Simulation summary

Task: estimate the PET-MAD-S 1.6 (machine-learned potential) result for hexagonal BaSnGe<sub>3</sub>O<sub>9</sub> (P-6c2).
Answer: cell volume V 427.9 Å³ and number of atoms in the cell 28

Q: What does TPSS give for tetragonal ZnPbTe<sub>2</sub> (P-4m2)?
A: The volume of the unit cell (Z = 1) is 150.0 Å³.